First-principles data

Cu2CoSiO5 in C2/m
functional: r2SCAN+U
remark: without LO-TO splitting
highest Γ-point phonon frequency: 966 cm⁻¹

dolerophanite (copper oxysulfate)
functional: r2SCAN meta-GGA
remark: without LO-TO splitting
highest Γ-point phonon frequency: 1184 cm⁻¹

NiAl5 intermetallic in P-3m1
functional: EAM (force field)
remark: without LO-TO splitting
highest Γ-point phonon frequency: 300 cm⁻¹

Ge3As2Se6 in R-3m
functional: r2SCAN+rVV10
remark: has imaginary modes; without LO-TO splitting
highest Γ-point phonon frequency: 231 cm⁻¹

GeB3 in Imma
functional: r2SCAN meta-GGA
remark: without LO-TO splitting
highest Γ-point phonon frequency: 1049 cm⁻¹

Rb2Ba6Sb5HO in I4/mcm
functional: r2SCAN+rVV10
remark: without LO-TO splitting
highest Γ-point phonon frequency: 954 cm⁻¹

Hg3ZnS2Te2 in Pmm2, on the lattice of Cd3ZnS2Te2
functional: r2SCAN meta-GGA
remark: without LO-TO splitting
highest Γ-point phonon frequency: 256 cm⁻¹

wurtzite-stannite Cu2HgGeS4 in Pmn21
functional: r2SCAN meta-GGA
remark: without LO-TO splitting
highest Γ-point phonon frequency: 386 cm⁻¹